Ga<sub>3</sub>AlAs<sub>2</sub>Sb<sub>2</sub> in R3m, no. 160 by DFT-PBEsol -> average volume per atom 25.7 Å³ per atom
Ca2NbIr4Ge3 in P-4m2 by DFT-r2SCAN -> color coordinate L* 74, CIELAB a* 5, b* (CIELAB color) 2, C* (CIELAB color) 5
La<sub>6</sub>CoZn<sub>2</sub> in P-62m, no. 189, Al substituting for Zn (Al<sub>Zn</sub>), substitution level 1/6 by r2SCAN+SOC -> near-Fermi-level density of states (DOS, window half-width ≈ 0.4 eV) 1.137 states/eV per atom
PdIn<sub>2</sub> (111) surface in Fm-3m, no. 225, 7.3 Å thick layer by HISS -> calculated E<sub>gap</sub> 0.00 eV